Simulation summary

compound & symmetry & method & mean Bader charge (Pd) [e] & mean Bader charge (Cu) [e] & mean Bader charge (Ge) [e] \\
\hline
monoclinic PdCuGe & C2/m & r2SCAN & -0.31 & 0.04 & 0.27 \\